Compound; Symmetry; System; Functional; Remark; Result
Ti3O3N2; Cmcm, no. 63; interstitial titanium; r2SCAN with HSE06 band edges; further charges may be stable; "N_unpaired (q = +4) 0.00; N_unpaired (q = +3) 1; N_unpaired (q = +2) 2"
NbSeBr3; P2/c, no. 13; -; r2SCAN+rVV10; -; "mean Bader effective charge QB of Nb 1.74 e; mean Bader effective charge QB of Se -0.22 e; mean Bader effective charge QB of Br -0.51 e"